First-principles data

Q: What does Meep, on r2SCAN give for Sc5Rh [C2/m]?
A: The contrast of the reticle's dense line/space pattern is 93.1 % and the two-pitch best-focus delta of the mask is 12.3 nm.

Q: What does Meep, on r2SCAN give for Tl5As [C2/m]?
A: The contrast of the reticle's dense line/space pattern is 94.0 % and the two-pitch best-focus delta of the mask is 17.2 nm.

Q: What does Meep, on r2SCAN+rVV10 give for the Mg-Rh-Bi compound MgRhBi [F-43m, No. 216]?
A: The contrast of the reticle's dense line/space pattern is 96.4 % and the two-pitch best-focus delta of the mask is 5.1 nm.

Task: estimate the Meep, on r2SCAN+rVV10 result for the Pd-Ag-Bi compound Pd3AgBi [Cm, No. 8].
Answer: contrast of the reticle's dense line/space pattern 95.5 % and two-pitch best-focus delta of the mask 8.6 nm

Task: estimate the Meep, on r2SCAN with the gap of HSE06 result for MgHgSn2As4 [I-4].
Answer: contrast of the reticle's dense line/space pattern 93.1 % and two-pitch best-focus delta of the mask 9.4 nm